Simulation summary

Calculations on an O-site vacancy in iodosyl sulfate in C2/c (at (0.22, 0.49, 0.14), Wyckoff 8f) with r²SCAN+rVV10 with HSE06 band edges yield a number of unpaired electrons per defect of charge 0 of 0.00, a number of unpaired electrons per defect of charge -1 of 1 and a number of unpaired electrons per defect of charge -2 of 0.00.
Calculations on N replacing Se in MgCdZn2Se4 in I-42m with r²SCAN+rVV10 with HSE06 band edges (remark: further charges may be stable) yield a number of unpaired electrons per defect of charge 0 of 1 and a number of unpaired electrons per defect of charge -1 of 0.00.
With r²SCAN with HSE06 band edges, we obtain for a Ba-site vacancy in barium dititanate in Pnma a number of unpaired electrons per defect of charge +4 of 0.00, a number of unpaired electrons per defect of charge +3 of 1, a number of unpaired electrons per defect of charge +2 of 2, a number of unpaired electrons per defect of charge +1 of 1, a number of unpaired electrons per defect of charge 0 of 0.00 and a number of unpaired electrons per defect of charge -2 of 0.00.
With r²SCAN with HSE06 band edges, we obtain for Li replacing Mg in magnesium orthotellurate in R3 (Wyckoff position 3a (0, 0, 0.49)) (remark: further charges may be stable) a number of unpaired electrons per defect of charge 0 of 1 and a number of unpaired electrons per defect of charge -1 of 0.00.
Calculations on Mg on Y's site in Y3AlO6 in Cmc21 (site 8b at 0.19 0.39 0.04) with r²SCAN with HSE06 band edges yield a number of unpaired electrons per defect of charge +1 of 0.00, a number of unpaired electrons per defect of charge 0 of 1 and a number of unpaired electrons per defect of charge -1 of 0.00.
Calculations on As on Se's site in α-SnSe in Pnma with r²SCAN+rVV10 with HSE06 band edges yield a number of unpaired electrons per defect of charge 0 of 1 and a number of unpaired electrons per defect of charge -1 of 0.00.
Calculations on interstitial Li in alpha-quartz GeO2 in P3121 with r²SCAN with HSE06 band edges (remark: further charges may be stable) yield a number of unpaired electrons per defect of charge +1 of 0.00 and a number of unpaired electrons per defect of charge 0 of 1.
With r²SCAN+rVV10 with HSE06 band edges, we obtain for an Ag antisite on the Sn site in Ag2SnTeSe2 in Cmc2_1 (remark: further charges may be stable) a number of unpaired electrons per defect of charge 0 of 1, a number of unpaired electrons per defect of charge -1 of 2 and a number of unpaired electrons per defect of charge -2 of 1.
With r²SCAN with HSE06 band edges, we obtain for interstitial H in sulvanite-type copper niobium sulfide a number of unpaired electrons per defect of charge +1 of 0.00, a number of unpaired electrons per defect of charge 0 of 1 and a number of unpaired electrons per defect of charge -1 of 0.00.
Calculations on a Si-site vacancy in Mg2GeSiN4 in Pmn2_1 with r²SCAN with HSE06 band edges (remark: further charges may be stable) yield a number of unpaired electrons per defect of charge +4 of 0.00, a number of unpaired electrons per defect of charge +3 of 1, a number of unpaired electrons per defect of charge +2 of 0.00, a number of unpaired electrons per defect of charge +1 of 1, a number of unpaired electrons per defect of charge 0 of 0.00 and a number of unpaired electrons per defect of charge -1 of 1.
With r²SCAN with HSE06 band edges, we obtain for N replacing O in rubidium dihydrogen phosphite in P2_1/c (site multiplicity 4, Wyckoff letter e, coordinates 0.33 0.13 0.76) a number of unpaired electrons per defect of charge +3 of 0.00, a number of unpaired electrons per defect of charge +1 of 0.00, a number of unpaired electrons per defect of charge 0 of 1 and a number of unpaired electrons per defect of charge -1 of 0.00.
Calculations on an As-site vacancy in Ca6Bi2AsP in P2_1/c with r²SCAN+rVV10 with HSE06 band edges yield a number of unpaired electrons per defect of charge +2 of 1 and a number of unpaired electrons per defect of charge +1 of 0.00.